Simulation summary

* In₅GaTeSe₅ (Cm), two-dimensional structure, 1-layer: rVV10 cleavage energy 0.3 J/m²
* SbP (R3m), two-dimensional structure, 5 ML: rVV10 cleavage energy 0.8 J/m²
* LiZnCl₃ (lithium zinc chloride) (Cmc2₁), two-dimensional structure, 3 ML: r2SCAN+D3(BJ) cleavage energy 0.2 J/m²
* W₂MoS₆ (tungsten molybdenum sulfide) (Cm), two-dimensional structure, 2 ML: PET-OMat-S+D3(BJ) (machine-learned potential) cleavage energy 0.5 J/m²
* Bi₂Sb₄S₃Te₆ (Cm), two-dimensional structure, 1-layer: PET-OMat-S+D3(BJ) (machine-learned potential) cleavage energy 0.4 J/m²
* Ni₅AlSe₂ (nickel aluminum selenide) (I4/mmm), two-dimensional structure, 3 ML: rVV10 (remark: doubtful) cleavage energy 0.5 J/m²
* WReS₄ (tungsten rhenium sulfide) (Cm), two-dimensional structure, 1-layer: rev-vdW-DF2 cleavage energy 0.4 J/m²
* MoSn₄S₁₀ (molybdenum tin sulfide) (C2/m), two-dimensional structure, 2 ML: r2SCAN+rVV10 cleavage energy 0.3 J/m²